Task: estimate the r²SCAN result for AgMgSb [No. 216].
Answer: unit cell volume 276.2 Å³ and number of formula units Z 4

Task: estimate the LDA+U result for Cu2TeF6 [P-31m].
Answer: cell volume 116.5 Å³ and number of atoms in the cell 9

Task: estimate the GGA-PBE result for AlGaN2 [No. 160].
Answer: cell volume (hexagonal axes) 135.1 Å³, number of formula units Z 3 and volume per atom 11.26 Å³

Q: What does GGA-PBEsol give for AlWTa [No. 187]?
A: The unit cell volume is 49.67 Å³ and the number of atoms in the cell is 3.